According to r2SCAN, Hf0.42Ti0.35La0.18Si0.05O1.91 glass (remark: a learned potential made the glass) has a static dielectric constant of 21.5.